formula; symmetry; functional; remark; result
Cd₅Zn₃Te₈; Cm; PET-MAD-S 1.6 (machine-learned potential); -; "conventional cell volume 1041 Å³; number of atoms in the cell 32"
TaC; Cmcm; MS0; -; "conventional cell volume 97.16 Å³; number of atoms in the cell 8"
Ba2MnNbO6; C2/c; r²SCAN+U; -; "conventional cell volume 537.6 Å³; number of atoms in the cell 40"
Ba3Mn10O17; R-3m; PBE+U; -; conventional cell volume (hexagonal axes, 90 atoms) 1187 Å³
Ac3Os; P-3m1; GGA-PBEsol; -; "conventional cell volume (4 atoms) 149.9 Å³; volume per atom 37.47 Å³"
La₅Sb₄S; R3̄m; r²SCAN+rVV10; -; "conventional cell volume (hexagonal axes) 983.1 Å³; number of formula units Z 3; volume per atom 32.77 Å³"
VPt₂; Cmcm; r²SCAN+SOC; -; "conventional cell volume 173.3 Å³; number of formula units Z 4"
Gd₂GeB₂O₈; Pbcn; r²SCAN; -; "conventional cell volume 558.0 Å³; number of formula units Z 4; volume per atom 10.73 Å³"
AsF₅; I4/m; DFT-LDA; -; conventional cell volume (12 atoms) 138.3 Å³
Sc₂CuGa; P4/mmm; rev-vdW-DF2; -; conventional cell volume (4 atoms) 71.25 Å³
Y₂ZnGeO₆; R3; r²SCAN+D3(BJ)-ATM; -; conventional cell volume (hexagonal axes, Z = 3) 337.5 Å³
Y₂SbTe; C2/m; OFR2; -; "conventional cell volume (Z = 2) 228.6 Å³; volume per atom 28.58 Å³"
SmRu2P2; I4/mmm; r²SCAN; -; "conventional cell volume (10 atoms) 159.9 Å³; volume per atom 15.99 Å³"
LaAuSb₂; P4/nmm; DFT-LDA; -; conventional cell volume (Z = 2) 198.5 Å³
GaPO₄; I4₁/amd; GGA-PBE; -; conventional cell volume (24 atoms) 234.7 Å³
AgAl; Cmme; rVV10; -; "conventional cell volume (16 atoms) 274.8 Å³; volume per atom 17.18 Å³"
HgSe; C2; MACE-MPA-0+D3(BJ) (machine-learned potential); -; "conventional cell volume 315.8 Å³; number of formula units Z 6; volume per atom 26.31 Å³"
Sr₆LiMgIn₄; C2/m; HSE03; -; "conventional cell volume 834.8 Å³; number of formula units Z 2"
Mg₄SnB₂; R3̄m; r²SCAN; -; conventional cell volume (hexagonal axes, Z = 3) 356.4 Å³
VTi₂Si₃C₆; P3m1; WC; -; "conventional cell volume 136.6 Å³; number of atoms in the cell 12"
GaTe; R3m; PET-MAD-S 1.6+D3(BJ) (machine-learned potential); -; conventional cell volume (hexagonal axes, Z = 6) 363.0 Å³
MgGe3S2Se2; R-3m; GGA-PBEsol; -; "conventional cell volume (hexagonal axes) 482.2 Å³; number of formula units Z 3; volume per atom 20.09 Å³"
AlCl3; C2/m; r²SCAN; -; "conventional cell volume 375.2 Å³; number of formula units Z 4; volume per atom 23.45 Å³"
Fe₅Co₄Si₃; Imm2; SevenNet-0 (machine-learned potential); -; conventional cell volume (24 atoms) 265.3 Å³
Nd₂MgTiO₆; P2₁/m; r²SCAN; -; "conventional cell volume (Z = 2) 239.8 Å³; volume per atom 11.99 Å³"
LiThNSe; R3̄m; PBE0-1/3; -; "conventional cell volume (hexagonal axes) 452.9 Å³; number of formula units Z 6"
CoNi5Al6; P2/m; MACE-MPA-0 (machine-learned potential); -; conventional cell volume (Z = 1) 143.3 Å³
Li₂Ba₂AsBi; Ama2; r²SCAN; doubtful: the cell isn't fully relaxed; "conventional cell volume 1459 Å³; number of formula units Z 8"
ScTiNi₄Al₂; P6̄m2; r²SCAN; -; "conventional cell volume 109.8 Å³; number of formula units Z 1"
Ba₇In₄Ge₉; Fmm2; r²SCAN; -; conventional cell volume (Z = 4) 2502 Å³
Ga₃AlN₄; R3m; GFN1-xTB (tight binding); -; "conventional cell volume (hexagonal axes) 306.7 Å³; number of atoms in the cell 24; volume per atom 12.78 Å³"
zinc blende SiSn; -; PET-MAD-S 1.6 (machine-learned potential); -; "conventional cell volume 219.1 Å³; number of formula units Z 4"